Cu2ZnSnSe3S (space group P1)
functional: r²SCAN
volume of the conventional unit cell: 177.9 Å³
number of atoms in the cell: 8

ZrSiC2 (space group R3m)
functional: LDA
volume of the conventional unit cell (hexagonal axes, Z = 3): 153.8 Å³
volume per atom: 12.82 Å³

KNa2P (space group R3m)
functional: PBEsol
volume of the conventional unit cell (hexagonal axes): 356.0 Å³
number of atoms in the cell: 12

RbAsI4O12 (space group C2)
functional: r²SCAN
volume of the conventional unit cell (36 atoms): 607.3 Å³

YFe3Al2 (space group P6/mmm)
functional: r²SCAN
volume of the conventional unit cell (Z = 1): 94.20 Å³
volume per atom: 15.70 Å³

In2Ga2SSe3 (space group P3m1)
functional: PBE+D3(BJ)
volume of the conventional unit cell: 208.3 Å³
number of atoms in the cell: 8
volume per atom: 26.04 Å³

InVO4 (space group P-1)
functional: r²SCAN
volume of the conventional unit cell (12 atoms): 136.1 Å³

RuOF2 (space group P6/mmm)
functional: r²SCAN
volume of the conventional unit cell (24 atoms): 527.5 Å³

C34H24Te2 (space group C2/c)
functional: rVV10
volume of the conventional unit cell: 2451 Å³
number of atoms in the cell: 240
volume per atom: 10.21 Å³

YScN2 (space group C2/m)
functional: r²SCAN
volume of the conventional unit cell: 314.0 Å³
number of atoms in the cell: 24

Bi3Rh3O11 (space group Pn-3)
functional: PBEsol
volume of the conventional unit cell (68 atoms): 797.6 Å³

orthorhombic PtSi
functional: MACE-MPA-0 (machine-learned potential)
volume of the conventional unit cell: 121.4 Å³
number of formula units Z: 4
volume per atom: 15.18 Å³

V6AlFeN2 (space group Amm2)
functional: r²SCAN
volume of the conventional unit cell: 227.6 Å³
number of atoms in the cell: 20

Al2Ni3P (space group R-3m)
functional: PET-OMat-S (machine-learned potential)
volume of the conventional unit cell (hexagonal axes, 18 atoms): 217.5 Å³

MgCdGe2P4 (space group Pc)
functional: HSE06
volume of the conventional unit cell: 357.0 Å³
number of formula units Z: 2

TiGe (space group Pnma)
functional: r²SCAN
volume of the conventional unit cell: 127.7 Å³
number of atoms in the cell: 8